| Compound | Symmetry | Case | Theory | Result | experiment |
|---|---|---|---|---|---|
| Ga3Ge | P6_3/mmc | - | DFT (r2SCAN) | average QTAIM atomic volume of Ga 17.5 Å^3; average QTAIM atomic volume of Ge 20.1 Å^3 | - |
| CaAu2O4 | I4_1/a | - | DFT (r2SCAN) | calculated E_g 2.0 eV | - |
| CaNb2O6 | C2/m | (001) biaxial strain, ε = +0.5% | DFT (r2SCAN) | unit cell dimension a 10.04 Å; unit-cell parameter b 3.835 Å; unit-cell parameter c 7.214 Å; density ρ 4.289 g/cc; average nearest-neighbor distance 1.915 Å; minimum distance from O to its nearest neighbors 1.805 Å | unstrained CaNb2O6 (Pbcn): density = 4.72 g/cm³ |
| Li5GeP3 | C2/c | - | DFT (r2SCAN) | shear modulus G 33 GPa; elastic modulus 78 GPa | - |